- orthorhombic La3ZnO (space group Cmcm), spin-orbit: if heavy: isotropic Eliashberg theory in r2SCAN isotropic Eliashberg T_c 2.7 K
- tetragonal LiPdH (space group P4/mmm): isotropic Eliashberg theory in r2SCAN isotropic Eliashberg T_c 0.5 K